First-principles data

| formula | space group | functional | mean electron mass [m_e] |
|---|---|---|---|
| trigonal potassium thallium molybdenum oxide KTl3Mo2O8 | P-3m1 | r²SCAN | 1.70 |
| Sn2GeBr6 | P-3m1 | r2SCAN+rVV10 | 0.52 |
| cubic titanium manganese rhodium silicide TiMnRhSi | F-43m | GGA-PBEsol | 0.54 |
| monoclinic CrICl2 | C2/m | r2SCAN+U+rVV10 | 9.60 |
| monoclinic Li4RuSiO6 | C2 | r²SCAN | 5.60 |
| orthorhombic strontium cobalt hafnium oxide Sr4CoHfO8 | Cmmm | r2SCAN+U | 47.00 |
| monoclinic In4BiSb3S12 | Pm | GGA-PBEsol | 0.39 |
| monoclinic SrSeO3 | P21/c | r²SCAN | 1.30 |